Formula; Symmetry; Method; Result
K₃BSe₃; P6₃/m; DFT (r2SCAN); "unit cell volume 467.5 Å³; number of formula units Z 2; volume per atom 33.39 Å³"
Cu₂In; C2/c; r²SCAN+SOC; "unit cell volume 177.3 Å³; number of atoms in the cell 12"
Mn2TaO6; P42/mnm; DFT (PBE); unit cell volume (Z = 2) 188.1 Å³
Cs₂TiBr₄Cl₂; I4/mmm; optB88-vdW; unit cell volume (18 atoms) 591.1 Å³
Ba₂CoNiO₅; P4/mmm; DFT (PBE); unit cell volume (9 atoms) 122.9 Å³
ordered Mg₀.₅Zn₀.₅O; Pmma; MACE-MPA-0 (machine-learned potential); unit cell volume (16 atoms) 158.5 Å³
LaZrC; Pmmn; DFT (PBEsol); "unit cell volume 128.6 Å³; number of atoms in the cell 6"
WSbBr; P-6m2; PBE+D3(BJ); unit cell volume (6 atoms) 128.3 Å³
GdAg2In; Fm-3m; DFT (PBEsol); "unit cell volume 331.6 Å³; number of atoms in the cell 16; volume per atom 20.72 Å³"
Pb₄Hg₂SeTe₅; Cm; MACE-MPA-0 (machine-learned potential); "unit cell volume 941.2 Å³; number of formula units Z 2; volume per atom 39.22 Å³"
BaBi₂Al₂O₇; R32; DFT (r2SCAN); "unit cell volume (hexagonal axes) 638.6 Å³; number of atoms in the cell 36"
CaRhGa₃; I4mm; DFT (PBEsol); unit cell volume (Z = 2) 187.5 Å³
YScInN₃; Pmmm; DFT (PBEsol); "unit cell volume 152.9 Å³; number of formula units Z 2"
Mg₂CdZn₃O₆; P3m1; DFT (PBE); "unit cell volume (12 atoms) 156.4 Å³; volume per atom 13.03 Å³"
Sr₄Zn; I4/m; HSEsol; "unit cell volume 439.1 Å³; number of atoms in the cell 10"
Nb2Cd3Sb4; P-43m; DFT (r2SCAN); "unit cell volume 263.0 Å³; number of formula units Z 1; volume per atom 29.22 Å³"
Lu₂AsTe; R-3m; DFT (PBEsol); unit cell volume (hexagonal axes, 12 atoms) 290.8 Å³
Ag₄Au₂In; Cm; vdW-DF2; "unit cell volume 296.3 Å³; number of atoms in the cell 14; volume per atom 21.16 Å³"
Sc2RuPd; P4/mmm; DFT (r2SCAN); unit cell volume (Z = 1) 67.91 Å³
BaZr(BO₃)₂ (barium zirconium borate); C2/c; DFT (r2SCAN); "unit cell volume 482.0 Å³; number of atoms in the cell 40"
Hf₅ZrZn₂O₂; Amm2; hybrid DFT (HSE06); "unit cell volume 329.0 Å³; number of formula units Z 2"
Al8NP7; P-4m2; r²SCAN+D4; "unit cell volume 299.9 Å³; number of atoms in the cell 16"
TiNb₂RuN₄; Pmm2; PET-OMAD-S (machine-learned potential); "unit cell volume 85.36 Å³; number of atoms in the cell 8"
SrPt₂Au₃; P6/mmm; hybrid DFT (HSE06); "unit cell volume (6 atoms) 122.0 Å³; volume per atom 20.33 Å³"
MnCr₂O₄ (manganese chromite); Pnma; r²SCAN+U; "unit cell volume 272.4 Å³; number of atoms in the cell 28; volume per atom 9.730 Å³"
SiGe; Imm2; DFT (PBEsol); "unit cell volume 179.8 Å³; number of formula units Z 4; volume per atom 22.48 Å³"
SnGe2N4; R3m; PET-OMAD-S (machine-learned potential); "unit cell volume (hexagonal axes, Z = 6) 464.5 Å³; volume per atom 11.06 Å³"
ZrTiFe₂H₂; C2/m; SOGGA11; "unit cell volume 257.7 Å³; number of formula units Z 4"
Y2MnBBi; Cmm2; r²SCAN+rVV10; "unit cell volume 1728 Å³; number of atoms in the cell 80"
SrCaAuCu; Amm2; DFT (r2SCAN); unit cell volume (8 atoms) 213.3 Å³
HfMoNi₆; P-6m2; r²SCAN+rVV10; "unit cell volume 95.45 Å³; number of formula units Z 1"
Nb₉O₂₁(PO₄); C2; r²SCANh; "unit cell volume 931.0 Å³; number of atoms in the cell 70; volume per atom 13.30 Å³"